crystal, symmetry, functional, result
Ag2SbAlSe4, I-4, PBEsol+D3(BJ), conventional cell volume (16 atoms) 421.8 Å³
ZrTaNb4W2S16, Amm2, rev-vdW-DF2, unit cell volume 929.8 Å³; number of atoms in the cell 48
α-Ga2O3, -, r2SCANh, "conventional cell volume (hexagonal axes, 30 atoms) 286.3 Å³; volume per atom 9.545 Å³"
ScSiSe3, R-3, r2SCAN+D3(BJ), "unit cell volume (hexagonal axes, 30 atoms) 725.4 Å³"
L12 PtNi3, Pm-3m, PBEsol, cell volume V (4 atoms) 46.62 Å³; volume per atom 11.66 Å³
TaRuN, P4/nmm, mBEEF, volume of the unit cell 70.43 Å³; number of formula units Z 2; volume per atom 11.74 Å³
Ga3AlAs4, R3m, GFN1-xTB (tight binding), unit cell volume (hexagonal axes) 562.5 Å³; number of atoms in the cell 24
SiO(SeO3), P2_1, r2SCAN+rVV10, volume of the conventional unit cell (Z = 2) 171.2 Å³; volume per atom 14.27 Å³